DFT results

DFT-PBEsol predicts that the (11-20) surface of CaGeO3 (R-3) (5.2 Å film) has an E_vac − E_VBM of 6.14 eV.

DFT-r2SCAN gives SrNp(PO4)2 (Cmce, #64) a hull distance of 0.0 meV/atom, a cohesive energy of the solid of 6.03 eV per atom, a density of 5.45 g/cm³ and a DFT+SOC formation energy of -3.063 eV per atom.

DFT-r2SCAN predicts that CaLa3Zn2 (Pmc21, #26) has a ratio of absorption cross-section to particle volume for a small sphere suspended in water at wavelengths of 400 to 700 nm of 20 μm²/μm³ and a ratio of absorption cross-section to particle volume for a small sphere suspended in water at wavelengths of 700 to 1350 nm of 4.4 μm²/μm³.

DFT-r2SCAN predicts that FeAsSe (P21/c, #14) has a lowest Γ-point phonon frequency excluding acoustic modes (imaginary reported as negative) of 123.5 1/cm.

DFT-r2SCAN gives CoSi64 (P-43m, #215) a rigidity modulus of 63.6 GPa, an elastic modulus (E) of 157 GPa, a Poisson's ratio ν of 0.23, a density of 2.39 g/cm³, an inverse volume compressibility of 96.9 GPa and a universal anisotropy of 0.26.

r2SCAN+D3(BJ) predicts that ordered Hf1.5Zr0.5N (Amm2, #38) (at the lattice parameters of ZrTi3N2) has a DOS near EF (about ±0.2 eV) of 0.394 states/eV per atom.

r2SCAN with HSE06 band edges predicts that Li replacing Cd (Li_Cd) in CdO (Fm-3m, #225) (remark: further charges may be stable) has a (+/-) CTL below the CBM of 0.82 eV.

DFT-r2SCAN gives NbZnAl2 (I-4m2, #119) a N_4d(EF) of Nb in states/(eV·Nb atom) of 0.95, a N_3d(EF) of Zn in states/(eV·Zn atom) of 0.019 and a N_3p(EF) of Al in states/(eV·Al atom) of 0.16.

HSE06 + spin-orbit coupling gives CdZnTe2 (P3m1) an intrinsic S at 900 K of -516 μV/K.

r2SCAN+rVV10 predicts that TiO2(110) [P42/mnm] deposited on BiF3(010) has a work of interfacial separation of 0.836 J m⁻², a shortest film–substrate distance of 1.94 angstrom and an interface dipole of 0.469 eV.

B1WC gives Pd3PtAg2S6 (P-3m1, #164) (at p = 8 GPa) a cell volume per atom of 16.4 Å^3/atom.

r2SCAN+U gives MgFeV(P2O7)2 (P1, #1) a bandgap pressure coefficient αP of -23.5 meV/GPa, a calculated bandgap volume deformation potential αV of 1.41 eV, a calculated derivative of the smallest direct gap with respect to ln V of 0.89 eV, a volume dependence of the magnetic moment, ∂ln m/∂ln V of 0.05 and an inverse volume compressibility of 60.1 GPa.